| crystal | experimental value | theory | remark | barrier height for holes going from the film to the substrate [eV] | barrier height for electrons going from the substrate to the film [eV] |
|---|---|---|---|---|---|
| film of SnSb2Te4(0001) [R-3m] on KErTe2(0001) [R-3m] | - | r²SCAN+rVV10 with HSE06 band edges | 4f levels left out | -0.58 | -2.00 |
| film of LaAlO3(11-20) [R-3c] on Si(110) [Fd-3m], fit 2 | the interface of LaAlO3 with Si: conduction band offset = 2.4 eV (LaAlO3's edge is the higher); the interface of Si with LaAlO3: valence band offset = 3.2 eV (Si's edge is the higher, film, XPS) | r²SCAN+rVV10 with HSE06 band edges | - | -4.40 | -0.270 |
| film of MgPSe3(0001) [R-3] on CaB2O4(001) [Pbcn] | - | r²SCAN+rVV10 with HSE06 band edges | - | 0.54 | -3.68 |
| film of MgGeAs2(110) [I-42d] on CdSnP2(110) [I-42d] | - | r²SCAN+rVV10 with dielectric-dependent hybrid r²SCAN band edges | not checked against measurements | -0.04 | 0.36 |
| film of As2Se3(010) [P21/c] on BaTiO3(210) [P4mm] | - | r²SCAN+rVV10 with HSE06 band edges | - | 2.02 | 0.705 |
| film of Zr2N2S(0001) [P63/mmc] on GaN(110) [F-43m] | - | r²SCAN+rVV10 with HSE06 band edges | - | 0.79 | -0.78 |
| P-4m2 InGaP2(100) [zincblende (110)] on Fm-3m Rb2Se(111), fit 3 | - | r²SCAN+rVV10 with HSE06 band edges | - | 0.0986 | -0.752 |
| film of RbTmS2(10-14) [R-3m] on CuInSe2(110) [I-42d] | - | r²SCAN+rVV10 with HSE06 band edges | 4f levels left out | -1.12 | 1.32 |
| film of InGaSb2(100) [P-4m2] [zincblende (110)] on CdTe(110) [F-43m] | - | r²SCAN+rVV10 with dielectric-dependent hybrid r²SCAN band edges | not checked against measurements | 0.94 | -0.62 |
| F-43m ZnTe(110) on I-42d AgAlTe2(110) | - | r²SCAN+rVV10 with dielectric-dependent hybrid r²SCAN band edges | not checked against measurements | 0.02 | 0.04 |
| film of CdCN2(01-12) [R-3m] on La2O2Se(0001) [P-3m1] | - | r²SCAN+rVV10 with HSE06 band edges | - | -0.441 | -0.105 |
| R-3c Al2O3(0001) on R-3 Te4O9(0001) | - | r²SCAN+rVV10 with HSE06 band edges | - | 0.56 | 5.13 |
| film of Cu3PSe4(010) [Pmn21] on HfSe2(0001) [P-3m1] | - | r²SCAN+rVV10 with HSE06 band edges | - | 0.37 | 0.44 |
| film of CaPtF6(01-12) [R-3] on Ga2AsP(100) [P-4m2] [zincblende (110)] | - | r²SCAN+rVV10 with HSE06 band edges | - | -3.97 | -1.08 |
| film of CdS(10-10) [P63mc] on InSe(0001) [P-6m2] | - | r²SCAN+rVV10 with HSE06 band edges | - | -0.439 | 0.651 |
| P4/nmm LaCuOS(001) on P-3m1 Pr2O2Se(01-11) | - | r²SCAN+rVV10 with HSE06 band edges | 4f levels left out | 0.78 | 0.63 |
| film of CdCN2(01-12) [R-3m] on CaWO4(001) [I41/a] | - | r²SCAN+rVV10 with HSE06 band edges | - | 2.67 | 0.687 |
| film of CuAlS2(110) [I-42d] on As2Te3(201) [C2/m] | - | r²SCAN+rVV10 with HSE06 band edges | - | -0.39 | 2.08 |
| P-3m1 CaMg2Bi2(0001) on P4mm BaTiO3(100) | - | r²SCAN+rVV10 with HSE06 band edges | - | 3.86 | 1.14 |
| film of Pr2O3(0001) [P-3m1] on BP(110) [F-43m], fit 3 | - | r²SCAN+rVV10 with HSE06 band edges | 4f levels left out | -2.34 | 0.910 |
| I4/mmm Ca2ZnN2(001) on I41/amd TiO2(112) | - | r²SCAN+rVV10 with HSE06 band edges | - | 3.17 | 1.18 |
| film of Cu2ZnSiS4(110) [Pmn21] on RbTbSe2(10-14) [R-3m], fit 2 | - | r²SCAN+rVV10 with HSE06 band edges | 4f levels left out | -0.0259 | 0.136 |
| film of Pb2OClF(001) [Cmme] on GeO2(110) [P42/mnm] | - | r²SCAN+rVV10 with HSE06 band edges | - | 0.863 | 0.450 |
| film of ScPtSb(110) [F-43m] on In4Te3(010) [Pnnm] | - | r²SCAN+rVV10 with HSE06 band edges | - | 0.74 | 1.05 |